Computed values

## scandium tantalum nitride (Sc₃TaN₄) (Cmmm)
PBEsol+DMFT at 600 K, paramagnetic results
DMFT mass enhancement: 1.03
γ per formula unit (DMFT): 4.3 mJ/(mol K²)
DMFT instantaneous local magnetic moment: 1.514 Bohr magnetons
local magnetic moment at long times in dynamical mean-field theory: 0.07 Bohr magnetons
DMFT gap in the paramagnetic phase: 0.0 eV

## lanthanum titanium nitride (La₂TiN₃) (C2/c)
r2SCAN+DMFT at 600 K, paramagnetic results
DMFT mass enhancement: 1.02
γ per formula unit (DMFT): 4.2 mJ/(mol K²)
DMFT instantaneous local magnetic moment: 1.344 Bohr magnetons
local magnetic moment at long times in dynamical mean-field theory: 0.03 Bohr magnetons
DMFT gap in the paramagnetic phase: 0.0 eV

## lithium tantalum nitride (Li₂Ta₃N₅) (C2/m)
PBEsol+DMFT at 600 K, paramagnetic results
DMFT mass enhancement: 1.05
γ per formula unit (DMFT): 3.7 mJ/(mol K²)
DMFT instantaneous local magnetic moment: 1.515 Bohr magnetons
local magnetic moment at long times in dynamical mean-field theory: 0.06 Bohr magnetons
DMFT gap in the paramagnetic phase: 0.0 eV

## hafnium titanium nitride (Hf₂TiN₃) (I4/mmm)
r2SCAN+DMFT at 600 K, paramagnetic results
DMFT mass enhancement: 1.19
DMFT instantaneous local magnetic moment: 1.464 Bohr magnetons
DMFT gap in the paramagnetic phase: 0.0 eV